compound; space group; system; functional; remark; result
Zr2Cr3Ru; Cmcm; -; DFT (r2SCAN); -; "Zr 4d PDOS at EF (states/eV/Zr atom) 0.56; Cr 3d PDOS at EF (states/eV/Cr atom) 0.57; Ru 4d PDOS at EF (states/eV/Ru atom) 0.47"
TaBe3; #166; -; DFT (r2SCAN); -; formation energy per atom -0.26 eV per atom
K4HgAs2; #166; at 300 K; r2SCAN+rVV10; -; "Λ_median of heat-carrying phonons 21 nm; median heat-carrier speed 1.6 km s⁻¹; median phonon scattering time for heat-carrying modes 12 ps"
Li2In2GeS6; #9; -; DFT (r2SCAN); signs depend on the cell's orientation; "second-harmonic generation coefficient d11 5.61 pm/V; second-harmonic generation coefficient d33 -5.07 pm/V; second-harmonic generation coefficient d13 -4.78 pm/V; second-harmonic generation coefficient d32 2.23 pm/V; second-harmonic generation coefficient d31 1.77 pm/V; second-harmonic generation coefficient d12 -1.12 pm/V"